First-principles data

crystal & space group & measured & theory & result \\
\hline
Cr-Ru-Ga compound CrRu$_6$Ga$_5$ & Immm, no. 71 & - & r²SCAN & ΔE$_{hull}$ 0.0 meV/atom; energy of cohesion 4.92 eV per atom; electronic DOS g(E$_F$) 0.74 per eV per atom; γ$_{bare}$ 20.9 mJ/(mol K²); mass density 10.34 g/cm^3 \\
Ba-Sr-Zn compound Ba$_2$Sr$_2$Zn$_3$ & R-3m, no. 166 & - & r²SCAN & ΔE$_{hull}$ 61 meV/atom; energy of cohesion 1.84 eV per atom; electronic DOS g(E$_F$) 0.90 per eV per atom; γ$_{bare}$ 14.91 mJ/(mol K²); mass density 4.25 g/cm^3 \\
NaBaAs2 & Pnma & - & r2SCAN+rVV10 & ΔE$_{hull}$ 42 meV/atom; energy of cohesion 3.25 eV per atom; electronic DOS g(E$_F$) 0.23 per eV per atom; γ$_{bare}$ 2.20 mJ/(mol K²); mass density 4.62 g/cm^3 \\
Ti6Nb3Pd & P21/m & - & r²SCAN & ΔE$_{hull}$ 53 meV/atom; energy of cohesion 5.23 eV per atom; electronic DOS g(E$_F$) 1.00 per eV per atom; γ$_{bare}$ 23.5 mJ/(mol K²); mass density 6.54 g/cm^3 \\
La3Pd2In3 & C2/m & - & r²SCAN & ΔE$_{hull}$ 68 meV/atom; energy of cohesion 4.16 eV per atom; electronic DOS g(E$_F$) 0.59 per eV per atom; γ$_{bare}$ 11.12 mJ/(mol K²); mass density 7.58 g/cm^3 \\
Sc4RuAl & F-43m & - & r²SCAN & ΔE$_{hull}$ 28 meV/atom; energy of cohesion 4.75 eV per atom; electronic DOS g(E$_F$) 0.89 per eV per atom; γ$_{bare}$ 12.60 mJ/(mol K²); mass density 4.12 g/cm^3 \\
Nd-Co-Ga compound Nd$_3$Co$_3$Ga & Cmcm, no. 63 & - & r²SCAN & ΔE$_{hull}$ 62 meV/atom; electronic DOS g(E$_F$) 0.69 per eV per atom; γ$_{bare}$ 11.41 mJ/(mol K²); mass density 7.72 g/cm^3; μ$_{net}$ without 4f moments 0.00 μB per formula unit \\
La-Rh-Al compound La$_2$Rh$_3$Al$_9$ & C2/c, no. 15 & - & r²SCAN & ΔE$_{hull}$ 0.0 meV/atom; energy of cohesion 4.87 eV per atom; electronic DOS g(E$_F$) 0.39 per eV per atom; γ$_{bare}$ 12.7 mJ/(mol K²); mass density 5.61 g/cm^3 \\
HfTaB2 & Amm2 & - & r²SCAN & ΔE$_{hull}$ 10 meV/atom; energy of cohesion 7.51 eV per atom; electronic DOS g(E$_F$) 0.30 per eV per atom; γ$_{bare}$ 2.80 mJ/(mol K²); mass density 13.18 g/cm^3; formation energy per atom including spin-orbit coupling -0.837 eV per atom \\
La-Al compound LaAl$_4$ & I4/mmm, no. 139 & density 4.08 g/cm³ (tetragonal, X-ray density) & r²SCAN & ΔE$_{hull}$ 5 meV/atom; energy of cohesion 4.04 eV per atom; electronic DOS g(E$_F$) 0.50 per eV per atom; γ$_{bare}$ 5.90 mJ/(mol K²); mass density 3.86 g/cm^3 \\
Bi$_5$O$_2$S$_5$ & C2/m, no. 12 & - & r²SCAN & ΔE$_{hull}$ 134 meV/atom; energy of cohesion 3.20 eV per atom; electronic DOS g(E$_F$) 0.22 per eV per atom; γ$_{bare}$ 6.2 mJ/(mol K²); mass density 7.45 g/cm^3; formation energy per atom including spin-orbit coupling -0.424 eV per atom \\
AuCu3-type YbSn$_3$ & - & formation enthalpy -45.86 kcal/mol (AuCu3 type, 298 K, DTA) & r²SCAN & ΔE$_{hull}$ 0.0 meV/atom; energy of cohesion 3.37 eV per atom; electronic DOS g(E$_F$) 0.30 per eV per atom; γ$_{bare}$ 2.80 mJ/(mol K²); mass density 8.56 g/cm^3; formation energy per atom including spin-orbit coupling -0.413 eV per atom \\
Nb-Ni-Ga compound NbNi$_9$Ga$_2$ & P4/mmm, no. 123 & - & r²SCAN & ΔE$_{hull}$ 0.0 meV/atom; energy of cohesion 4.80 eV per atom; electronic DOS g(E$_F$) 0.49 per eV per atom; γ$_{bare}$ 13.8 mJ/(mol K²); mass density 9.26 g/cm^3 \\
manganese cobalt arsenide MnCo$_6$As$_4$ & P-6m2, no. 187 & - & r²SCAN & ΔE$_{hull}$ 78 meV/atom; energy of cohesion 4.04 eV per atom; electronic DOS g(E$_F$) 0.42 per eV per atom; γ$_{bare}$ 10.9 mJ/(mol K²); mass density 8.46 g/cm^3 \\
Y-Mg-Zn compound YMgZn$_4$ & F-43m, no. 216 & - & r²SCAN & ΔE$_{hull}$ 64 meV/atom; energy of cohesion 2.22 eV per atom; electronic DOS g(E$_F$) 0.32 per eV per atom; γ$_{bare}$ 4.44 mJ/(mol K²); mass density 5.90 g/cm^3 \\
Ta-Nb-W compound Ta$_5$Nb$_4$W & P4/mmm, no. 123 & - & r²SCAN & ΔE$_{hull}$ 16 meV/atom; energy of cohesion 7.36 eV per atom; electronic DOS g(E$_F$) 1.25 per eV per atom; γ$_{bare}$ 29.6 mJ/(mol K²); mass density 13.63 g/cm^3; formation energy per atom including spin-orbit coupling -0.013 eV per atom \\
Mg-Ag-In compound MgAg$_7$In$_4$ & P-1, no. 2 & - & r²SCAN & ΔE$_{hull}$ 67 meV/atom; energy of cohesion 2.64 eV per atom; electronic DOS g(E$_F$) 0.23 per eV per atom; γ$_{bare}$ 6.6 mJ/(mol K²); mass density 8.54 g/cm^3 \\
lanthanum cobalt germanide La$_3$CoGe$_3$ & C2/m, no. 12 & - & r²SCAN & ΔE$_{hull}$ 58 meV/atom; energy of cohesion 4.78 eV per atom; electronic DOS g(E$_F$) 0.54 per eV per atom; γ$_{bare}$ 8.82 mJ/(mol K²); mass density 6.72 g/cm^3 \\
Ca-Ag-Au compound Ca$_4$AgAu$_5$ & P4/mmm, no. 123 & - & r²SCAN & ΔE$_{hull}$ 55 meV/atom; energy of cohesion 3.53 eV per atom; electronic DOS g(E$_F$) 0.46 per eV per atom; γ$_{bare}$ 10.9 mJ/(mol K²); mass density 9.36 g/cm^3; formation energy per atom including spin-orbit coupling -0.692 eV per atom \\
Nb3Se5 & P1 & - & r²SCAN & ΔE$_{hull}$ 20 meV/atom; energy of cohesion 5.01 eV per atom; electronic DOS g(E$_F$) 0.07 per eV per atom; γ$_{bare}$ 1.28 mJ/(mol K²); mass density 6.67 g/cm^3 \\
Ca-Ni-Cu compound CaNi$_2$Cu & R3m, no. 160 & - & r²SCAN & ΔE$_{hull}$ 60 meV/atom; energy of cohesion 3.88 eV per atom; electronic DOS g(E$_F$) 0.51 per eV per atom; γ$_{bare}$ 4.80 mJ/(mol K²); mass density 5.43 g/cm^3 \\
Gd-Pt compound Gd$_2$Pt & Pnma, no. 62 & - & r²SCAN & ΔE$_{hull}$ 10 meV/atom; energy of cohesion 5.49 eV per atom; electronic DOS g(E$_F$) 0.85 per eV per atom; γ$_{bare}$ 6.03 mJ/(mol K²); mass density 10.97 g/cm^3; formation energy per atom including spin-orbit coupling -0.910 eV per atom \\
La3Zn3Ga2 & Cmcm & - & r²SCAN & ΔE$_{hull}$ 26 meV/atom; energy of cohesion 3.27 eV per atom; electronic DOS g(E$_F$) 0.60 per eV per atom; γ$_{bare}$ 11.28 mJ/(mol K²); mass density 6.58 g/cm^3 \\
Hf-Cu-Zn-Al compound HfCu$_4$ZnAl$_2$ & R-3m, no. 166 & - & r²SCAN & ΔE$_{hull}$ 76 meV/atom; energy of cohesion 4.05 eV per atom; electronic DOS g(E$_F$) 0.38 per eV per atom; γ$_{bare}$ 7.04 mJ/(mol K²); mass density 8.26 g/cm^3; formation energy per atom including spin-orbit coupling -0.228 eV per atom \\
Y$_4$ZnPSe$_2$ & P2/m, no. 10 & - & r²SCAN & ΔE$_{hull}$ 69 meV/atom; energy of cohesion 4.87 eV per atom; electronic DOS g(E$_F$) 0.57 per eV per atom; γ$_{bare}$ 10.72 mJ/(mol K²); mass density 5.28 g/cm^3 \\
hafnium nickel copper arsenide Hf$_4$NiCuAs$_2$ & Pm, no. 6 & - & r²SCAN & ΔE$_{hull}$ 9 meV/atom; energy of cohesion 5.74 eV per atom; electronic DOS g(E$_F$) 0.57 per eV per atom; γ$_{bare}$ 10.72 mJ/(mol K²); mass density 11.89 g/cm^3; formation energy per atom including spin-orbit coupling -0.776 eV per atom \\
La-Ru-Zn compound La$_2$RuZn$_{16}$ & R3m, no. 160 & - & r²SCAN & ΔE$_{hull}$ 15 meV/atom; energy of cohesion 2.26 eV per atom; electronic DOS g(E$_F$) 0.40 per eV per atom; γ$_{bare}$ 18.1 mJ/(mol K²); mass density 7.67 g/cm^3 \\
Ce$_4$CBr$_2$Cl$_3$ & C2/m, no. 12 & - & r2SCAN+U & ΔE$_{hull}$ 0.0 meV/atom; electronic DOS g(E$_F$) 0.26 per eV per atom; γ$_{bare}$ 6.2 mJ/(mol K²); mass density 4.94 g/cm^3 \\
manganese iridium aluminum boride Mn$_2$Ir$_5$AlB$_2$ & P4/mbm, no. 127 & - & r²SCAN & ΔE$_{hull}$ 0.0 meV/atom; energy of cohesion 6.38 eV per atom; electronic DOS g(E$_F$) 0.25 per eV per atom; γ$_{bare}$ 5.9 mJ/(mol K²); mass density 14.68 g/cm^3; formation energy per atom including spin-orbit coupling -0.553 eV per atom \\
La2Pt3CuGe4 & P-4m2 & - & r²SCAN & ΔE$_{hull}$ 0.0 meV/atom; energy of cohesion 5.37 eV per atom; electronic DOS g(E$_F$) 0.44 per eV per atom; γ$_{bare}$ 10.4 mJ/(mol K²); mass density 10.51 g/cm^3; formation energy per atom including spin-orbit coupling -0.925 eV per atom \\
Mg2NiPd & Fm-3m & - & r²SCAN & ΔE$_{hull}$ 56 meV/atom; energy of cohesion 3.43 eV per atom; electronic DOS g(E$_F$) 0.44 per eV per atom; γ$_{bare}$ 4.16 mJ/(mol K²); mass density 6.01 g/cm^3 \\
Fe-Ni compound FeNi$_3$ & Pmmm, no. 47 & - & r²SCAN & ΔE$_{hull}$ 57 meV/atom; energy of cohesion 4.73 eV per atom; electronic DOS g(E$_F$) 0.74 per eV per atom; γ$_{bare}$ 7.00 mJ/(mol K²); mass density 8.88 g/cm^3 \\